Calculations on valence-band holes in orthorhombic barium orthosilicate [Pnma, orthorhombic] with r2SCAN + spin-orbit coupling yield a maximum S²σ/τ at 300 K of 18 ×10¹⁰ W/(m K² s), a maximum S²σ/τ at 600 K of 25 ×10¹⁰ W/(m K² s) and a maximum S²σ/τ at 900 K of 25 ×10¹⁰ W/(m K² s).

With GGA-PBEsol, we obtain for the (10-10) surface of ScAgGa [P-62m] (12.8 Å film) (remark: doubtful) a D(E) averaged from about 0.2 eV below to about 0.2 eV above E_F of 0.628 states/eV per atom.

With r²SCAN, we obtain for Co3NiTi4 [R-3m, rhombohedral] a volume-specific absorption cross-section σ_abs/V of a small sphere in H₂O (400–700 nm) of 9.2 μm²/μm³ and a volume-specific absorption cross-section σ_abs/V of a small sphere in H₂O (700–1350 nm) of 6.5 μm²/μm³.

Calculations on Al2Ir2Si [P-3m1, trigonal] with r²SCAN yield a real part of the dielectric function at 633 nm of -1.1 and an optical dielectric constant (imaginary part, 633 nm) of 6.4.